Calculations on Rb<sub>6</sub>HBr<sub>3</sub>Cl<sub>2</sub> in C2/m, #12 with r2SCAN+rVV10 yield a unit cell volume (Z = 2) of 871.9 Å³.